1. CaBiRuO6 in #163, (0001) surface, terminated by half a plane of Ca over 3 O: DFT-r2SCAN surface energy 0.79 J/m^2
2. ZrCoC in #189, (10-10) surface, film thickness 15.4 Å: HSE12s (remark: doubtful: it includes the strain energy of another functional's geometry) surface energy 2.22 J/m^2
3. h-ZrRuP in #189, (10-10) surface, terminated by Zr over P: DFT-r2SCAN surface energy 2.41 J/m^2
4. RhTaO4 in #109, (100) surface, terminated by O over RhTaO2: DFT-r2SCAN surface energy 1.31 J/m^2